Simulation summary

SrScAuSe3 (P2_1/m); DFT (PBEsol); unit cell volume: 278.5 Å³; number of formula units Z: 2; volume per atom: 23.21 Å³
KSe (P-62m); PET-OMat-S (machine-learned potential); unit cell volume (12 atoms): 432.9 Å³
MgZn3Se4 (C2/m); DFT (PBEsol); unit cell volume: 304.2 Å³; number of atoms in the cell: 16; volume per atom: 19.01 Å³
MoAg (P-6m2); MACE-MPA-0 (machine-learned potential); unit cell volume (Z = 1): 32.97 Å³
Li3AuS2 (Ibam); HSEsol; unit cell volume: 399.1 Å³; number of atoms in the cell: 24
GaB3P4 (P-43m); PET-MAD-S 1.6 (machine-learned potential); unit cell volume: 108.8 Å³; number of formula units Z: 1
Rb2Mn2O3 (I2_13); PBE+U; unit cell volume (Z = 4): 672.3 Å³
LiTlCdO3 (C2/m); DFT (r2SCAN); unit cell volume: 297.8 Å³; number of formula units Z: 4